compound; symmetry; case; functional; remark; result
Al₂B₃As₃Sb₂; Imm2; under 16 GPa pressure; PBEsol; -; lowest optical phonon frequency at Γ (imaginary shown as negative) 13.77 cm^-1
CoMn₂Si; F-43m; at the lattice parameters of Mn₂RuSi; PBEsol; doubtful; lowest optical phonon frequency at Γ (imaginary shown as negative) 208.2 cm^-1
Al₃BN₂P₂; P-4m2; (001) plane strained biaxially by +0.8%; PBEsol; -; lowest optical phonon frequency at Γ (imaginary shown as negative) 163.8 cm^-1
GaMgTlCl₆; P312; -; r2SCAN; -; "lowest optical phonon frequency at Γ (imaginary shown as negative) 41.86 cm^-1; mean clamped-ion dielectric constant 3.053; n_avg (long-wavelength limit, mean over directions) 1.747; extraordinary minus ordinary refractive index 0.009"
HfPbO₃; R3m; under 15 GPa pressure; PBEsol; -; lowest optical phonon frequency at Γ (imaginary shown as negative) 64.47 cm^-1
Bi₂Cu₂O₂SSe; P4mm; +2.4% [001] uniaxial strain, lateral dimensions fixed; r2SCAN+D3(BJ); -; lowest optical phonon frequency at Γ (imaginary shown as negative) 41.11 cm^-1
L12 InPt₃; -; -; r2SCAN; -; "lowest optical phonon frequency at Γ (imaginary shown as negative) 99.00 cm^-1; electron-phonon coupling strength λ 0.434; electron mean free path λ (300 K) 5.458 nm"
NbTi₂CN₂; I4/mmm; -; PET-MAD-S 1.6 (machine-learned potential); -; lowest optical phonon frequency at Γ (imaginary shown as negative) 170.6 cm^-1
Ga₅InSb₆; R3; -; PET-MAD-S 1.6 (machine-learned potential); -; lowest optical phonon frequency at Γ (imaginary shown as negative) 45.31 cm^-1
Hf₂PbCaO₆; Imm2; (100) plane strained biaxially by +3%; PBEsol; -; "lowest optical phonon frequency at Γ (imaginary shown as negative) -44.02 cm^-1; mean clamped-ion dielectric constant 5.459; n_avg (long-wavelength limit, mean over directions) 2.336"
In₂Ni₅; Cccm; -; PET-OMat-S (machine-learned potential); -; lowest optical phonon frequency at Γ (imaginary shown as negative) 58.36 cm^-1
Zn₄CdS₄Se; R3m; -; r2SCAN; -; lowest optical phonon frequency at Γ (imaginary shown as negative) 33.03 cm^-1
Ag₂LiSi; Fm-3m; at the lattice parameters of LiCu₂Si; r2SCAN; -; "lowest optical phonon frequency at Γ (imaginary shown as negative) 186.0 cm^-1; electron-phonon coupling strength λ 0.184; electron mean free path λ (300 K) 32.13 nm"
Al₂Ga₅SbAs₆; R3m; -; MACE-MPA-0 (machine-learned potential); -; lowest optical phonon frequency at Γ (imaginary shown as negative) 29.40 cm^-1
VGaNaO₄; I-4; -; MACE-MPA-0 (machine-learned potential); -; lowest optical phonon frequency at Γ (imaginary shown as negative) 122.6 cm^-1
Cd₂Na₂Cs₂Te₃Se; C2; -; PET-OMAD-S (machine-learned potential); -; lowest optical phonon frequency at Γ (imaginary shown as negative) 29.86 cm^-1